Calculated properties

Compound; Space group; Functional; Remark; Result
stannite-type Cu₂HgSnSe₄; -; DFT (r2SCAN); -; volume of the conventional unit cell (Z = 2) 395.5 Å³
trigonal RbPtO₆I; P312; SevenNet-0 (machine-learned potential); -; "volume of the conventional unit cell 155.3 Å³; number of atoms in the cell 9"
tetragonal HfZrSi₂O₈; I4̄m2; PET-MAD-S 1.6 (machine-learned potential); -; "volume of the conventional unit cell 260.8 Å³; number of formula units Z 2"
CdUMoO6; P42nm; r2SCAN+U; -; volume of the conventional unit cell (Z = 2) 239.6 Å³
rhombohedral AgInSTe; R3m; MACE-MPA-0 (machine-learned potential); -; volume of the conventional unit cell (hexagonal axes, 12 atoms) 364.6 Å³
CsFeO2; P212121; r2SCAN+U; -; volume of the conventional unit cell (16 atoms) 298.7 Å³
rhombohedral SrBr₃; R3̄c; DFT (r2SCAN); -; volume of the conventional unit cell (hexagonal axes, 24 atoms) 746.2 Å³
tetragonal La₂ScAlO₆; P4/mmm; DFT (PBEsol); -; volume of the conventional unit cell (10 atoms) 118.5 Å³
La2W2O7; I41/a; r2SCAN+U; -; "volume of the conventional unit cell 603.2 Å³; number of formula units Z 4; volume per atom 13.71 Å³"
Zr2AlSb2; P1; r2SCAN+rVV10; -; volume of the conventional unit cell (Z = 16) 1733 Å³
Ta3Si; P42/n; DFT (r2SCAN); -; volume of the conventional unit cell (Z = 8) 537.0 Å³
trigonal Ga₅BN₄As₂; P3m1; PET-OMAD-S (machine-learned potential); -; volume of the conventional unit cell (Z = 1) 160.2 Å³
α-NbO(PO₄); -; r2SCAN+rVV10; -; "volume of the conventional unit cell 164.9 Å³; number of atoms in the cell 14"
wurtzite ZnTe; P6₃mc; PBEsol+D3(BJ); -; volume of the conventional unit cell (4 atoms) 111.4 Å³
orthorhombic Ta₂VO₆; Pbcn; r2SCAN+U; -; volume of the conventional unit cell (Z = 4) 417.6 Å³
tetragonal WNi₄Al₃; I4/mmm; DFT (PBEsol); -; "volume of the conventional unit cell (Z = 2) 196.2 Å³; volume per atom 12.26 Å³"
trigonal Zr₁₀Al₆O; P3̄1m; PET-MAD-S 1.6 (machine-learned potential); -; "volume of the conventional unit cell 331.5 Å³; number of formula units Z 1"
rhombohedral PaOBrCl; R3m; r2SCAN+rVV10; -; "volume of the conventional unit cell (hexagonal axes) 270.8 Å³; number of formula units Z 3; volume per atom 22.57 Å³"
orthorhombic ZrOsB; Pmma; DFT (r2SCAN); -; "volume of the conventional unit cell (Z = 6) 241.0 Å³; volume per atom 13.39 Å³"
orthorhombic CaAg₃Ga₂; Imma; DFT (r2SCAN); -; "volume of the conventional unit cell 474.7 Å³; number of atoms in the cell 24"
monoclinic TiFe₂; C2/m; DFT (PBEsol); not the ground state; volume of the conventional unit cell (6 atoms) 72.00 Å³
TaNbN; P3m1; DFT (PBEsol); -; "volume of the conventional unit cell 39.95 Å³; number of atoms in the cell 3"
orthorhombic RuMnO₄; Cmmm; DFT (PBE); doubtful; "volume of the conventional unit cell 121.0 Å³; number of atoms in the cell 12"
AuCu3Al2; I41/amd; DFT (r2SCAN); -; volume of the conventional unit cell (24 atoms) 322.0 Å³
tetragonal NiAu₄Cu₅; P4/mmm; MACE-MPA-0 (machine-learned potential); -; "volume of the conventional unit cell 143.7 Å³; number of atoms in the cell 10"
ScAuSi; P-6m2; r2SCAN+rVV10; -; volume of the conventional unit cell (Z = 2) 104.9 Å³
triclinic BiB₃O₆; P1̄; DFT (r2SCAN); -; "volume of the conventional unit cell 479.6 Å³; number of formula units Z 4"
monoclinic Y₂InAlN₄; C2/m; PET-OMat-S+D3(BJ) (machine-learned potential); -; "volume of the conventional unit cell 198.2 Å³; number of formula units Z 2"
orthorhombic Mo₂NiRh; Cmmm; DFT (r2SCAN); -; "volume of the conventional unit cell 110.2 Å³; number of atoms in the cell 8"
triclinic AcBC₂N₂; P1̄; DFT (r2SCAN); -; volume of the conventional unit cell (Z = 2) 183.6 Å³
hexagonal TiPdAs; P6̄2m; r2SCAN+rVV10; -; "volume of the conventional unit cell 140.8 Å³; number of formula units Z 3"
monoclinic Ba₄AsSbBr₂; P2/m; hybrid DFT (HSE06); -; volume of the conventional unit cell (8 atoms) 328.2 Å³